First-principles data

r2SCAN with HSE06 band edges run on 4H-silicon carbide (P6₃mc, no. 186), phosphorus substituting for silicon, Wyckoff position 2a (0, 0, 0) (remark: further charges may be stable) finished: (0/+) charge transition level below the CBM = 0.05 eV [experiment: SiC (4H, P63mc): defect level below the conduction band 93 meV (for P, donor)]
r2SCAN with HSE06 band edges run on Zn₂MoO₄(TeO₃) (P2₁, no. 4), cobalt substituting for zinc, Wyckoff position 2a (0.02, 0, 0.26) finished: (+/2+) charge transition level below the CBM = 4.18 eV, (0/+) charge transition level above the VBM = 1.70 eV, (0/+) charge transition level below the CBM = 3.10 eV, (−/0) charge transition level above the VBM = 4.16 eV, (−/0) charge transition level below the CBM = 0.64 eV
hybrid DFT (HSE06) run on Sr₃B₂S₆ (C2/c, no. 15), interstitial boron finished: (2+/3+) charge transition level below the CBM = 2.83 eV, (2−/−) charge transition level below the CBM = 0.16 eV
r2SCAN with HSE06 band edges run on SrGeTeO₆ (P312, no. 149), chromium substituting for tellurium (remark: further charges may be stable) finished: (+/2+) charge transition level below the CBM = 4.66 eV, (0/+) charge transition level above the VBM = 1.08 eV, (0/+) charge transition level below the CBM = 4.05 eV, (−/0) charge transition level above the VBM = 2.60 eV, (−/0) charge transition level below the CBM = 2.53 eV